| Formula | Space group | System | Theory | Remark | Result |
|---|---|---|---|---|---|
| HfO3Sr | R-3 | - | r²SCAN | - | mean atomic volume 14.8 Å³ per atom |
| CsNiPdF5 | Imma | - | r2SCAN+U | - | minimum palladium–fluorine bond distance d_min 1.97 Å; minimum nickel–fluorine bond distance d_min 2.00 Å; minimum cesium–fluorine bond distance d_min 2.94 Å |
| Sc3TlC | Pm-3m | - | LDA | - | lowest zone-center optical phonon frequency (negative if imaginary) 119.9 cm-1 |
| Cu2InAlSe4 | I-4 | Mg on Al's site, in the growth that favours it most | r2SCAN with HSE06 band edges | - | defect formation energy at mid-gap 0.26 eV |
| Au2Nb (10-10) surface | P6/mmm | thickness t = 16.0 Å | TASK | - | mean density of states in a window of roughly ±0.2 eV centred on EF 0.579 states/eV per atom |
| Au2IrLa6 | P21/c | - | r²SCAN | - | total spin magnetic moment with spin-orbit coupling 0.60 μB per formula unit |
| Li2Nb6O30Ti7 | P3 | - | DD-PBE0 | - | theoretical bandgap energy 4.04 eV |
| BCa3O3P | P63/mmc | substitutional Ge on the B site, 1 in every 6 substituted | AM05 | doubtful: it includes the strain energy of another functional's geometry | substitution energy E_sub 4.46 eV |
| C10H2F4 | P21/c | - | r2SCAN+rVV10 | - | 2p orbital population per C atom (occupied states) 2.6; C 2p-band center vs. VBM (occupied states) -4.78 eV; 1s orbital population per H atom (occupied states) 0.6; H 1s-band center vs. VBM (occupied states) -7.64 eV; 2p orbital population per F atom (occupied states) 5.2; F 2p-band center vs. VBM (occupied states) -6.19 eV |
| AuS3ScSn | Cmcm | - | r²SCAN | - | bulk modulus B0 55 GPa |
| Ca2CdIrO6 | R-3 | - | r²SCAN | - | ab-plane effective electron mass 2.9 mₑ; electron effective mass along c 2.2 mₑ |
| InP (110) on a CuInSe2 (110) substrate | - | - | r2SCAN+rVV10 with dielectric-dependent hybrid r2SCAN band edges | - | band offset VBM(InP) − VBM(CuInSe2) -0.24 eV |
| LaO3Sr2 | Immm | - | r²SCAN | - | bulk modulus B0 106 GPa |
| C10H14BrN3O2 | Cc | - | r2SCAN+rVV10 | - | energy spacing of the two uppermost valence bands 0.00 eV |
| Pnma PtSi(011) on P42/mnm SnO2(101) | - | - | r2SCAN+rVV10 with HSE06 band edges | this method failed a lab check: a barrier's change between two metals on one substrate | barrier height ΦBn -0.281 eV; barrier height ΦBp 3.13 eV |
| In4AlP5 | R3m | - | GGA-PBEsol | - | hole effective mass mh* harmonically averaged over directions 0.173 mₑ; VRH shear modulus G 34.26 GPa; VRH Young's modulus 88.39 GPa; elastic stiffness constant C11 122.6 GPa; elastic stiffness constant C12 47.33 GPa |
| BiC2GaSc4 | P-6m2 | - | r²SCAN | - | ħω_p 4.37 eV; square root of the mean-square Fermi velocity 6.80 ×10⁵ m/s; product of resistivity and mean free path 21.6 ×10⁻¹⁶ Ω m²; minimum plasma frequency 0.51 eV; largest principal value of ωp 5.33 eV; ρ0λ along the best axis 14.6 ×10⁻¹⁶ Ω m² |
| CrF7O2Tc2 (1 0 0) surface | C2/c | - | r2SCAN+U | may be polar | γ_surf 1.00 J/m² |
| CaGa2Rh2 | P4/mbm | - | r²SCAN | - | Ca-3d N(EF) per eV per Ca atom 0.17; Rh-4d N(EF) per eV per Rh atom 0.35; Ga-4s N(EF) per eV per Ga atom 0.027; Ga-4p N(EF) per eV per Ga atom 0.27 |
| GeO4Zr | Cmmm | -0.8% (010) biaxial strain | AM05 | - | theoretical lowest direct band-gap energy E_dir 1.428 eV |
| FeO8S2 | C2/m | - | r2SCAN+U+rVV10 | - | 3d orbital population per Fe atom (occupied states) 5.6; mean energy of the filled iron 3d states measured from the Fermi level -6.01 eV; 3p orbital population per S atom (occupied states) 1.2; mean energy of the filled sulfur 3p states measured from the Fermi level -6.27 eV; 2p orbital population per O atom (occupied states) 4.8; mean energy of the filled oxygen 2p states measured from the Fermi level -3.17 eV |
| VCo2Pt2 | Cmcm | - | r²SCAN | - | magnetic moment 0.45 μB per atom |
| O12ScY7 | C2/c | oxygen 1s core state, reference: IrO2, in space group 136 | r²SCAN | - | EB referred to the valence-band maximum (VBM) 527.45 eV; chemical shift of the core level -2.55 eV; core-level shift in the initial-state approximation -4.22 eV; final-state contribution to the core-level shift 1.67 eV |
| Ge2SSeTe2 | P3m1 | - | LDA | - | mean atomic volume 22.6 Å³ per atom |